r2SCAN run on Ba2Rh3PdSn4 [P-4m2] finished: Poisson coefficient = 0.41, density = 8.17 g/cm³, bulk modulus = 86.7 GPa, longitudinal wave speed c_L = 3.63 km s⁻¹